Calculated properties

Calculations on CdC4N2H14Br4 (P2_1/c) with r2SCAN+D4 yield a theoretical band gap of 3.36 eV.

With DFT-r2SCAN, we obtain for Ru6Si (P21/m) a cell volume per atom of 13.3 A^3/atom.

With DFT-r2SCAN, we obtain for Cs6NpO6 (R-3) a formation energy relative to the convex hull of 0.0 meV per atom, an atomisation energy per atom of 4.03 eV per atom, a volumetric mass density of 5.78 g/cm3 and a heat of formation with spin-orbit effects included of -2.093 eV per atom.

Calculations on electrons in Li2CdGeO4 (Pmn21) with HSE06 + spin-orbit coupling yield a S at carrier concentration 1e+18 cm⁻³ and T = 900 K of -512 μV/K, a S at carrier concentration 1e+19 cm⁻³ and T = 900 K of -316 μV/K and a S at carrier concentration 1e+20 cm⁻³ and T = 900 K of -139 μV/K.

With r2SCAN+rVV10, we obtain for Rb2SnI2Cl2 (I4/mmm) a ΔE_f of -1.53 eV per atom.

Calculations on K2PaI8 (C2/m) with r2SCAN+rVV10 yield a N(E_F) including spin-orbit coupling of 0.25 per eV per atom.

Calculations on CsDyS2 (P63/mmc) with r2SCAN+rVV10 yield a 298 K rms displacement ⟨u_c²⟩^(1/2) of cesium atoms of 0.110 Å, an rms vibrational amplitude of cesium in a direction perpendicular to c at 298 K of 0.123 Å, a 298 K rms displacement ⟨u_c²⟩^(1/2) of dysprosium atoms of 0.091 Å, an rms vibrational amplitude of dysprosium in a direction perpendicular to c at 298 K of 0.083 Å, a 298 K rms displacement ⟨u_c²⟩^(1/2) of sulfur atoms of 0.092 Å and an rms vibrational amplitude of sulfur in a direction perpendicular to c at 298 K of 0.092 Å.

With DFT-r2SCAN, we obtain for Gd2MnNi2 (Immm) a cell volume per atom of 19.1 A^3/atom.

With DFT-r2SCAN, we obtain for AgGaO2 (silver gallium oxide) (I-42d) a static dielectric constant ε_0 of 11.9.

Calculations on KCo(CO3)(PO4) (P-1) with r2SCAN+U yield an average K Bader charge of 0.91 e, an average Co Bader charge of 1.76 e, an average C Bader charge of 2.36 e, an average P Bader charge of 3.87 e and an average O Bader charge of -1.27 e.

With DFT-r2SCAN, we obtain for AlTeS (P2_1/c) an optical reflectivity at a wavelength of 589 nm of 78.35 %, an index of refraction at 589 nm of 0.713, an extinction coefficient k at 589 nm of 3.199, an index of refraction at 193 nm of 2.307 and an extinction coefficient k at 193 nm of 2.026.

Calculations on Y5GaSi2 (I4/mcm) with DFT-r2SCAN yield a spontaneous magnetization of 0.028 T and a spin polarization of the density of states at the Fermi level of -15 %.

With vdW-DF2, we obtain for Sc3In2Al2N7 (R3m) (remark: doubtful: it includes the strain energy of another functional's geometry) a ΔE_f of -0.96 eV per atom.

Calculations on Pb3CdS2Se2 (R3m) with evGW0@r2SCAN yield a theoretical band gap of 0.99 eV.

With r2SCAN+rVV10, we obtain for LaBiSe (I4/mmm) a K_0 of 64 GPa.

With DFT-r2SCAN, we obtain for Bi3Ba on amorphous Al2O3 (remark: a learned potential made the glass) a work function of the metal surface exposed by separating the interface of 2.23 eV and an unrelaxed W_ad of 1.03 J m-2.